Simulation summary

I4/mmm Ca4P2O(001) on P42/mnm TiO2(100) by r2SCAN+rVV10 -> work of interfacial separation 0.99 J/m2, shortest nearest-neighbour distance across the interface 2.22 Å, interface dipole -1.73 eV